First-principles data

In₂Ga₃AlAs₅P (#1) | PET-MAD-S 1.6+D3(BJ) (machine-learned potential) | conventional cell volume: 285.0 Å³ | number of formula units Z: 1 | volume per atom: 23.75 Å³
K₄Ag₂SbBi (#38) | N12 | conventional cell volume (16 atoms): 562.7 Å³
Ti₃Ni₂Al₄ (#21) | DFT-LDA | cell volume: 256.1 Å³ | number of formula units Z: 2 | volume per atom: 14.23 Å³
CsRbPtCl₆ (#216) | DFT (PBE) | unit cell volume: 1126 Å³ | number of formula units Z: 4 | volume per atom: 31.27 Å³
Au₂Cu (#139) | SCAN | cell volume: 91.02 Å³ | number of atoms in the cell: 6
Sr₄SeTe₃ (#65) | HSE06 hybrid DFT | unit cell volume (16 atoms): 573.3 Å³ | volume per atom: 35.83 Å³
Y₂MgPdO₅ (#33) | r2SCAN meta-GGA | unit cell volume: 480.6 Å³ | number of formula units Z: 4
BaCa₃Zn₄ (#123) | r2SCAN meta-GGA | unit cell volume: 214.7 Å³ | number of formula units Z: 1
KAgBiCl₆ (#5) | r2SCAN+SOC | unit-cell volume: 565.5 Å³ | number of formula units Z: 2 | volume per atom: 31.42 Å³
Y₃IrAl₃SnGe (#174) | r2SCAN meta-GGA | unit cell volume: 186.7 Å³ | number of formula units Z: 1 | volume per atom: 20.75 Å³
simple cubic arsenic | DFT-LDA | conventional cell volume: 20.06 Å³ | number of atoms in the cell: 1
RbAgMnCl₅ (#15) | r2SCAN+U+rVV10 | volume of the unit cell (32 atoms): 885.8 Å³
bcc chromium | DFT-LDA | unit cell volume: 21.58 Å³ | number of atoms in the cell: 2
Ba₂EuCu₆Al₃ (#12) | HISS | conventional cell volume (24 atoms): 546.0 Å³ | volume per atom: 22.75 Å³
cubic perovskite YAlO3 (Pm-3m) | DFT (PBE) | volume of the conventional unit cell (Z = 1): 51.32 Å³ | volume per atom: 10.26 Å³
Tl3TaS4 (I-43m) | rev-vdW-DF2 | volume of the conventional unit cell: 455.5 Å³ | number of formula units Z: 2
C₁₈H₁₅BrF₃NO (#1) | r2SCAN+D3(BJ) | unit cell volume (39 atoms): 398.4 Å³
strontium digermanide (SrGe₂) (#164) | DFT (PBEsol) | volume of the unit cell: 74.17 Å³ | number of formula units Z: 1
In3Sn (I4/mmm) | r2SCAN meta-GGA | unit-cell volume: 212.8 Å³ | number of formula units Z: 2
CsSbO₃ (#148) | r2SCAN+rVV10 | unit-cell volume (hexagonal axes, 30 atoms): 555.3 Å³
Y2(CN2)3 (C2/m) | r2SCAN meta-GGA | unit-cell volume (Z = 2): 360.8 Å³
Y₂GeS (#166) | DFT (PBEsol) | unit cell volume (hexagonal axes): 270.3 Å³ | number of atoms in the cell: 12 | volume per atom: 22.52 Å³
Ga₉ON₇ (#156) | r2SCAN meta-GGA | conventional cell volume: 206.7 Å³ | number of formula units Z: 1
NaCl-type lithium hydride | r2SCAN meta-GGA | volume of the unit cell (Z = 4): 65.61 Å³